Simulation summary

Calculations on Zn3Se2S (Cc) with r²SCAN yield a ΔE_f of -0.89 eV per atom.
With r²SCAN, we obtain for TaFe2Pt8 (C2/m) a principal component of the electric field gradient at the tantalum site of -3.19 ×10²¹ V/m², a η_Q(Ta) of 0.81, a magnitude of e²qQ/h at the Ta site of 244 MHz, a highest nuclear quadrupole resonance frequency of tantalum of 48.7 MHz, a principal component of the electric field gradient at the iron site of 0.91 ×10²¹ V/m² and a η_Q(Fe) of 0.80.
With r²SCAN, we obtain for Ag3Fe(CN)6 (P-31m) a conduction-band density-of-states effective mass of 1.8 m0, a 300 K effective density of conduction-band states N_C of 6.1e+19 cm⁻³, a CB1–CB2 separation within the CBM spin channel of 3.17 eV, an E_CBM(opposite spin) − E_CBM of 2.93 eV, an effective mass (holes) of 5.4 m0 and a m*_DOS,h of 4.8 m0.
With r²SCAN + SOC, we obtain for CuInSiTe4 (I-4) a valence-band Δ_SO of 0.58 eV, a spin-orbit-induced spin splitting in the valence band of 0.00 meV, a coefficient α of the SOC-induced valence-band spin splitting of 0.07 eV Å and a spin splitting of the conduction band of 5 meV.
Calculations on MgTiAu2 (Fm-3m) with r²SCAN yield a color coordinate L* of 72, a CIELAB a* of 0.00, a CIE b* of 3 and a metric chroma C*_ab of 3.
Calculations on Ga (Cmcm) with r²SCAN yield a bulk modulus of 62 GPa. In experiments on Ga (Cmce), the bulk modulus is 56.9 GPa (300 K).
With r²SCAN + SOC, we obtain for free carriers (electrons) in La2TeS2 (P-3m1) a peak thermoelectric power factor per relaxation time at room temperature of 6.4 ×10¹⁰ W/(m K² s), a peak thermoelectric power factor per relaxation time at 600 K of 16 ×10¹⁰ W/(m K² s) and a peak thermoelectric power factor per relaxation time at 900 K of 25 ×10¹⁰ W/(m K² s).
Calculations on Cu4Zn3 (Immm) with AM05 yield a density of states N(E) averaged over approximately E_F ± 0.2 eV of 0.263 states/eV per atom.
Calculations on ordered Ba0.5Ca0.5Hg2 (P6/mmm) with r²SCAN yield a calculated density of 9.40 g cm⁻³, a decomposition energy ΔE_d (compound minus competing phases) of -6 meV per atom, a cohesion energy of 1.56 eV per atom and a density of states at the Fermi level of 0.71 per eV per atom.
Calculations on BaAgCr2O8 (P-1) with r²SCAN yield a ΔE_f of -1.87 eV per atom.
Calculations on Zr2AlSb3 (P-4m2) with HSE yield a calculated E_g of 0.00 eV.
With GGA-PBEsol, we obtain for Ba2ZnSbO6 (Fm-3m) a cell volume per atom of 13.5 A^3/atom.
Calculations on SrNbO3 (Pnma) with r²SCAN yield a plasma frequency along the a axis of 4.7 eV, a b-axis plasma energy of 4.7 eV and a Drude plasma energy ħω_p in the c direction of 4.6 eV.
With r²SCAN+rVV10 with HSE06 band edges, we obtain for I4/mmm Ba2HfS4(001) on Fd-3m Si(100) a barrier height for holes going from Ba2HfS4 to Si of -2.02 eV and a barrier height for electrons going from Si to Ba2HfS4 of -1.51 eV.
With r²SCAN, we obtain for Ba2Ca2Ga3 (C2/m) a second-order elastic constant C11 of 50.4 GPa, a second-order elastic constant C12 of 12.7 GPa, a second-order elastic constant C13 of 11.2 GPa, a second-order elastic constant C22 of 30.8 GPa, a second-order elastic constant C23 of 16.9 GPa and a second-order elastic constant C33 of 45.4 GPa.
Calculations on Pd4Ag2Au5 (P-1) with r²SCAN yield a shear modulus of 40.8 GPa, a Young's modulus E of 113 GPa, a Poisson's ratio ν of 0.38, a calculated density of 14.9 g cm⁻³, a K of 155 GPa and an A^U of 0.94.